DFT-r2SCAN gives Ba2OI2 in Ibam a total magnetic moment of 0.00 μB/formula unit.
r2SCAN+U predicts that Hg2NiTeO6 in R-3 has a total magnetic moment of 0.00 μB/formula unit.
DFT-r2SCAN predicts that AuCaC3 in P-3m1 has a total magnetic moment of 0.00 μB/formula unit.
DFT-PBEsol predicts that CoSe in R3m has a total magnetic moment of 0.00 μB/formula unit.
r2SCAN+U predicts that Mg15Mo4O21 in P63/mcm has a total magnetic moment of 0.00 μB/formula unit.
r2SCAN+rVV10 gives TiCdNa2Se4 in Pc a total magnetic moment of 0.00 μB/formula unit.
DFT-r2SCAN predicts that BiTlF4 in P4/mmm has a total magnetic moment of 0.00 μB/formula unit.
HSE06+D3 gives ScGeTe4 in P-1 a total magnetic moment of 0.00 μB/formula unit.
optB88-vdW predicts that Ni3Pt2RuSi6 in P4mm (remark: another spin order may be lower) has a total magnetic moment of 0.51 μB/formula unit.
DFT (LDA) gives AlFe2B2 MAB phase a total magnetic moment of 2.43 μB/formula unit.
r2SCAN+U predicts that VCuO3 in C2/m has a total magnetic moment of 0.00 μB/formula unit.
r2SCAN+rVV10 gives wurtz-kesterite ZnAg2SiS4 a total magnetic moment of 0.00 μB/formula unit.
r2SCAN+U predicts that Na2NiFeF7 in Imma has a total magnetic moment of 3.00 μB/formula unit.
PBEsol+U predicts that Ni2DyO6 in P-31m (remark: another spin order may be lower) has a total magnetic moment of 6.00 μB/formula unit.
DFT-HSE06 predicts that NbLi7P4 in P-43m has a total magnetic moment of 0.00 μB/formula unit.
r2SCAN+U gives V2Mn2MgO8 in Amm2 a total magnetic moment of 0.00 μB/formula unit.
DFT-r2SCAN predicts that Fe3Ta in R-3m has a total magnetic moment of 5.77 μB/formula unit.
DFT-r2SCAN gives RbB2O3F in P3 a total magnetic moment of 0.00 μB/formula unit.
DFT-PBEsol predicts that γ-HMnO2 has a total magnetic moment of 0.00 μB/formula unit.
DFT-HSE06 gives CuNaS in Cmme a total magnetic moment of 0.00 μB/formula unit.
DFT-r2SCAN predicts that CoCaAsF in P4/nmm (remark: the magnetic order is undecided) has a total magnetic moment of 0.50 μB/formula unit.
DFT-PBEsol gives NiLaSi2 in Cmcm a total magnetic moment of 0.00 μB/formula unit.
DFT-PBEsol predicts that SnPtLa in P-62m has a total magnetic moment of 0.00 μB/formula unit.
DFT-r2SCAN predicts that PtNb2C in P6_3/mmc has a total magnetic moment of 0.00 μB/formula unit.
DFT-PBEsol predicts that HgBi16Sr7O48 in P-31m has a total magnetic moment of 0.00 μB/formula unit.
r2SCAN+rVV10 gives TlCaF5·H2O in Cm a total magnetic moment of 0.00 μB/formula unit.
vdW-DF-C09 predicts that L12 MnPt3 in Pm-3m has a total magnetic moment of 4.18 μB/formula unit.
DFT-PBE predicts that AlTi2B6 in R-3m has a total magnetic moment of 0.00 μB/formula unit.
DFT-r2SCAN predicts that PdEu in Cmcm has a total magnetic moment of 6.97 μB/formula unit.
r2SCAN+rVV10 predicts that BiAuSe2 in R-3m has a total magnetic moment of 0.00 μB/formula unit.
DFT-r2SCAN predicts that SrCN2 in Pnnm has a total magnetic moment of 0.00 μB/formula unit.
r2SCAN+U gives Fe6ZnO7 in C2 a total magnetic moment of 0.00 μB/formula unit.